Simulation summary

r2SCAN meta-GGA predicts that monoclinic Li<sub>2</sub>CuSbS<sub>4</sub> (No. 7) (biaxially strained by +2% in the (001) plane, cell otherwise fixed) has a mean distance to the nearest neighbour of 2.361 Å, a shortest distance from S to its first shell of neighbours of 2.302 Å and a longest distance from S to its first shell of neighbours of 2.523 Å.
r2SCAN meta-GGA gives monoclinic Pd<sub>2</sub>Cd (No. 12) (with the lattice vectors of Pd<sub>2</sub>In) a mean distance to the nearest neighbour of 2.782 Å and a mean distance from the Cd site to its 12 nearest neighbours of 2.874 Å.
r2SCAN meta-GGA predicts that orthorhombic V<sub>3</sub>C<sub>4</sub> (No. 71) (with the lattice vectors of V<sub>3</sub>B<sub>4</sub>) has a mean distance to the nearest neighbour of 1.839 Å and a mean distance from the C site to its first shell of neighbours of 1.960 Å.
r2SCAN meta-GGA predicts that the (100) surface plane of tetragonal LaSnSe (No. 139) (slab thickness = 8.4 Å) has a mean distance to the nearest neighbour of 2.943 Å, a distance between the film's outermost nuclei of 7.206 Å and a shortest distance between two atoms of 2.871 Å.
r2SCAN meta-GGA gives Nb3C2 (R-3c) (on the lattice of Zr3C2) a mean distance to the nearest neighbour of 2.309 Å and a mean distance from the Nb site to its 4 nearest neighbours of 2.333 Å.
r2SCAN meta-GGA gives the (001) surface plane of cubic Au<sub>4</sub>Al (No. 198) (slab thickness = 10.4 Å) a mean distance to the nearest neighbour of 2.551 Å, a distance between the film's outermost nuclei of 8.929 Å and a shortest distance between two atoms of 2.429 Å.
r2SCAN+D3(BJ) gives hexagonal OsO<sub>2</sub>F<sub>4</sub> (No. 169) (biaxially strained by +1.5% in the (0001) plane, cell otherwise fixed) a mean distance to the nearest neighbour of 1.793 Å, a shortest distance from Os to its first shell of neighbours of 1.680 Å and a longest distance from Os to its first shell of neighbours of 1.910 Å.
HSE06 hybrid DFT predicts that tetragonal BaO2 (I4/mmm) (+1.5% shear strain between [001] and [110]) has a mean distance to the nearest neighbour of 1.877 Å, a shortest distance from Ba to its first shell of neighbours of 2.695 Å and a longest distance from Ba to its first shell of neighbours of 2.790 Å.
DFT (PBEsol) gives a (110)-oriented film of Rb<sub>3</sub>Bi (roughly 10 Å in thickness, outermost Rb sites occupied by K) a mean distance to the nearest neighbour of 3.700 Å, a height between the outermost atoms of 6.828 Å and a distance from a replaced site to the nearest atom of the rest of the film of 3.679 Å.
HSE06 hybrid DFT predicts that rhombohedral Ca<sub>2</sub>BO<sub>3</sub>F (No. 167) (with the lattice vectors of Cd<sub>2</sub>BO<sub>3</sub>F) has a mean distance to the nearest neighbour of 1.674 Å and a mean distance from the Ca site to its 4 nearest neighbours of 2.161 Å.
DFT (PBEsol) predicts that the (0001) surface of Cr3Fe (R-3m) (6.4 Å film) has a mean distance to the nearest neighbour of 2.279 Å, a distance between the film's outermost nuclei of 5.477 Å and a shortest distance between two atoms of 2.172 Å.
DFT (PBEsol) gives tetragonal Mn<sub>2</sub>Fe<sub>5</sub>In (No. 139) (with the lattice vectors of Mn<sub>2</sub>Fe<sub>5</sub>Al) a mean distance to the nearest neighbour of 2.371 Å and a mean distance from the In site to its 14 nearest neighbours of 2.627 Å.
r2SCAN meta-GGA gives tetragonal ScCuOSe (No. 129) (with the lattice vectors of ScCuOS) a mean distance to the nearest neighbour of 2.260 Å and a mean distance from the Se site to its 4 nearest neighbours of 2.441 Å.
r2SCAN meta-GGA predicts that columbite-type SnO<sub>2</sub> (biaxially strained by +2.4% in the (001) plane, cell otherwise fixed) has a mean distance to the nearest neighbour of 2.073 Å, a shortest distance from O to its first shell of neighbours of 2.073 Å and a longest distance from O to its first shell of neighbours of 2.147 Å.
DFT (PBEsol) predicts that a (11-20) film of BaAuGe (about 9 Å thick (on the ordered crystal's own axes), with Sr for the outermost Ba) has a mean distance to the nearest neighbour of 2.770 Å, a height between the outermost atoms of 6.871 Å and a distance from a replaced site to the nearest atom of the rest of the film of 3.344 Å.
DFT (PBEsol) gives the (001) surface plane of orthorhombic TbZn<sub>3</sub> (No. 62) (slab thickness = 4.9 Å) a mean distance to the nearest neighbour of 2.672 Å, a distance between the film's outermost nuclei of 3.355 Å and a shortest distance between two atoms of 2.561 Å.
HSE06 hybrid DFT gives the (110) surface plane of orthorhombic ZnTiO<sub>3</sub> (No. 36) (slab thickness = 11.8 Å) a mean distance to the nearest neighbour of 1.845 Å, a distance between the film's outermost nuclei of 12.04 Å and a shortest distance between two atoms of 1.741 Å.
r2SCAN meta-GGA gives hexagonal Pt<sub>2</sub>Si (+4.5% [1-100]/[11-20] shear strain) a mean distance to the nearest neighbour of 2.401 Å, a shortest distance from Pt to its first shell of neighbours of 2.346 Å and a longest distance from Pt to its first shell of neighbours of 2.881 Å.
HSE06 hybrid DFT gives the (11-20) surface plane of rhombohedral MgCdSeTe (No. 160) (slab thickness = 6.6 Å) a mean distance to the nearest neighbour of 2.617 Å, a distance between the film's outermost nuclei of 5.036 Å and a shortest distance between two atoms of 2.518 Å.
DFT (PBEsol) gives the (001) surface plane of monoclinic GdScO<sub>3</sub> (No. 11) (slab thickness = 12.0 Å) a mean distance to the nearest neighbour of 2.078 Å, a distance between the film's outermost nuclei of 10.23 Å and a shortest distance between two atoms of 1.974 Å.
r2SCAN meta-GGA predicts that rhombohedral Zr<sub>4</sub>Cr (No. 166) has a mean distance to the nearest neighbour of 2.684 Å, a lattice constant a of 4.934 Å, a lattice constant c of 14.64 Å and a mean distance from the Zr site to its first shell of neighbours of 3.129 Å.
DFT (PBEsol) gives the (100) surface of BaCrS2 (P4/nmm) (9.1 Å film) a mean distance to the nearest neighbour of 2.527 Å, a distance between the film's outermost nuclei of 6.998 Å and a shortest distance between two atoms of 2.326 Å.
r2SCAN meta-GGA predicts that CsPbGaCl6 (P312) (on the lattice of CsPbInCl6) has a mean distance to the nearest neighbour of 2.590 Å and a mean distance from the Ga site to its 6 nearest neighbours of 2.398 Å.
r2SCAN meta-GGA predicts that monoclinic Al<sub>6</sub>N<sub>3</sub>As<sub>2</sub>Sb (No. 8) (with the lattice vectors of Ga<sub>6</sub>N<sub>3</sub>As<sub>2</sub>Sb) has a mean distance to the nearest neighbour of 2.079 Å and a mean distance from the Al site to its first shell of neighbours of 2.023 Å.